DFT results

CaCo$_2$As$_2$ (I4/mmm)
functional: r2SCAN
Δa/a (%) per 1% ΔV/V: 0.25
Δc/c (%) per 1% ΔV/V: 0.51

Fe$_2$Mo$_3$O$_8$ (Cmc2$_1$)
functional: r2SCAN+U
remark: In frozen waves, with the same functional and other k-points, the mode nearest to the one at 86 cm⁻¹ lies at 97, so that frequency is doubtful
Δa/a (%) per 1% ΔV/V: 0.25
per cent change in b-axis length for a unit-cell volume change of 1 per cent: 0.24
Δc/c (%) per 1% ΔV/V: 0.50